Computed values

Crystal & Symmetry & Method & Bulk modulus [GPa] & lab value \\
\hline
VPt$_{3}$ & P6$_{3}$/mmc & GGA-PBE & 242 & - \\
LaPt5 & P6/mmm & GGA-PBE & 179 & - \\
BaSr2Hg3 & P-3m1 & PET-OMAD-S (machine-learned potential) & 29 & - \\
niobium diantimonide (NbSb$_{2}$) & C2/m & PET-OMAD-S (machine-learned potential) & 100 & - \\
NpP2 & I4mm & r²SCAN & 78 & - \\
half-Heusler ThPtSn & - & r²SCAN & 117 & - \\
MgCu2-type CaAl$_{2}$ & - & GGA-PBEsol & 60 & bulk modulus 47 GPa \\
ZrRe2 & P63/mmc & GGA-PBE & 253 & - \\